| Compound | Symmetry | System | Method | Result |
|---|---|---|---|---|
| BaAgAuF6 | C2 | +6.75% shear strain between [001] and [010] | r²SCAN+D3(BJ)-ATM | ΔE vs. the undeformed cell 0.216 meV per atom; stress in shear 0.079 GPa |
| monoclinic Cu2SiS3 | - | under uniaxial strain of +3.6% in the [001] direction, other dimensions fixed | PET-MAD-S 1.6 (machine-learned potential) | ΔE vs. the undeformed cell 9.446 meV per atom; longitudinal stress in uniaxial tension (+) or compression (−) 4.721 GPa |